Calculated properties

At the DFT-r2SCAN level, Am₂O₂(CN₂) [P3̄m1] shows a ΔEf of -1.94 eV atom⁻¹.

At the DFT-r2SCAN level, Ca₄Pd₇Ge₆ [I4/mmm] shows a ΔEf of -0.72 eV atom⁻¹.

According to DFT-r2SCAN, K₂Zn(CN)₄ [Fd3̄m] has a ΔEf of -0.20 eV atom⁻¹. When K2Zn(CN)4 (Fd-3m) is measured, the formation enthalpy is -0.09422 eV/atom (298 K).

At the DFT-r2SCAN level, NaNO₃ [Ccc2] shows a ΔEf of -0.94 eV atom⁻¹. In the lab, NaNO3 (α) shows a formation enthalpy of -466.5 kJ/mol (298 K).

At the DFT-r2SCAN level, AcPt2 [Fd-3m] shows a ΔEf of -1.08 eV atom⁻¹.

According to DFT-PBEsol, SrAs [P6̄m2] has a ΔEf of -1.06 eV atom⁻¹.

According to r²SCAN+rVV10, Ba₂(IO₃)(OH)₃ [P31m] has a ΔEf of -1.69 eV atom⁻¹.

At the DFT-r2SCAN level, ZnBe(SeCN)₄ [P4̄] shows a ΔEf of 0.01 eV atom⁻¹.

At the r²SCAN+rVV10 level, HCl [P6₃/m] shows a ΔEf of -0.61 eV atom⁻¹.

According to DFT-PBEsol, L21 NbNi₂Al has a ΔEf of -0.46 eV atom⁻¹.

According to DFT-HSE06, LiI [Im3̄] has a ΔEf of -1.23 eV atom⁻¹. As measured, LiI (cubic, Fm-3m) has a formation enthalpy of -270.3 kJ/mol (298 K).

According to DFT-PBE, Ni₅SnTe₂ [I4/mmm] has a ΔEf of -0.22 eV atom⁻¹.